Calculated properties

Li6NBr3 (Ibca, no. 73), Br_N, Wyck. 8a, frac. coords. 0 0 0, most defect-favoring growth limit by r2SCAN with HSE06 band edges (remark: further charges may be stable) => E_f(q = +2, E_F = E_VBM) -3.09 eV, E_f(q = 0, E_F = E_VBM) 2.87 eV
Zn5SeS4 (I-4m2), interstitial Se, in the growth that favours it most by r2SCAN with HSE06 band edges => E_f(q = +2, E_F = E_VBM) 1.57 eV, E_f(q = +1, E_F = E_VBM) 2.04 eV, E_f(q = 0, E_F = E_VBM) 2.82 eV